| Formula | Space group | Case | Method | Remark | Result |
|---|---|---|---|---|---|
| Ga2AlN3 | Imm2 | Si on Ga's site | r²SCAN with HSE06 band edges | - | donor level (0/+) above Ev 3.73 eV; donor level (0/+) below Ec 0.04 eV |
| CaRhO3 | P2_1/m | - | DFT-r2SCAN | - | number of electrons in occupied 4d states per Rh atom 7.0; DOS-weighted average of E − EF over occupied Rh 4d states -3.45 eV; number of electrons in occupied 2p states per O atom 5.0; DOS-weighted average of E − EF over occupied O 2p states -3.69 eV |
| Mg2ZrAu3 | P4/mmm | - | DFT-r2SCAN | - | magnetization M 0.00 Bohr magnetons per atom |
| WPt4Ag3 | I4/mmm | - | DFT-PBEsol | without LO-TO splitting | maximum zone-center phonon frequency (no LO-TO splitting) 204 cm^-1 |
| Ta3Li2 | I4/mmm | on the lattice of Ta3Cu2 | PET-OMat-S (machine-learned potential) | without LO-TO splitting | maximum zone-center phonon frequency (no LO-TO splitting) 464 cm^-1 |
| strontium ferrate(IV) | C2/m | - | r²SCAN+U | - | average QTAIM atomic volume of Sr 15.6 Å³; average QTAIM atomic volume of Fe 6.6 Å³; average QTAIM atomic volume of O 12.2 Å³ |
| PtP2O6F2 | P-3 | at 600 K | r²SCAN+rVV10 | - | phonon frequency at 50% of cumulative κ_lat (grain size 100 nm) 63 cm^-1; phonon frequency at 90% of cumulative κ_lat (grain size 100 nm) 209 cm^-1 |
| Na3IrBr6 | P2_1/c | - | r²SCAN+rVV10 | - | E above hull 58 meV atom⁻¹; cohesive energy (E_coh) 3.17 eV/atom; calculated density 4.79 g/cc; E_form (SOC) -1.175 eV/atom |